{"compound": "Ta₄AlC₃ MAX phase", "system": "isolated Ga solute atom", "method": "r2SCAN", "remark": "it replaces Al; with a chemical potential of -0.16 eV for the replaced atom", "heat of solution from its element [eV]": -0.12}
{"compound": "FrBrF₂", "space_group": "#166", "method": "r2SCAN shifted to the HSE06 gap", "onset of direct absorption at 1 per μm [eV]": 6.77, "calculated onset above band gap [eV]": 1.90, "onset of direct absorption at 10 per μm [eV]": 7.04, "direct absorption at 589 nm [per μm]": 0.00, "efficiency of an ideal solar cell 0.5 μm thick by direct absorption [%]": 0.0}